Crystal; Symmetry; Method; Cohesive energy [eV per atom]; lab value
delta-TaN; Fm-3m; r2SCAN; 7.30; TaN (hexagonal, P-62m): cohesive energy = 7.8 eV per atom (atomization enthalpy at 298 K, thermochemical cycle)